Calculated properties

Q: What does DFT (PBEsol) give for a (001) slab of GaCoGe (space group P4/nmm, No. 129) (t_film = 10.9 Å)?
A: The calculated band gap is 0.00 eV.